Simulation summary

With DFT-LDA, we obtain for Pt4TaHf [#65] (remark: doubtful: it includes the strain energy of another functional's geometry) an energy relative to the composition-weighted average of HfPt2 and TaPt2 in their I4/mmm forms of -18.28 meV atom⁻¹.